First-principles data

orthorhombic Sc$_{2}$HfCu$_{4}$Ge$_{4}$ (Immm) | DFT (r2SCAN) | computed electronic band gap 0.00 eV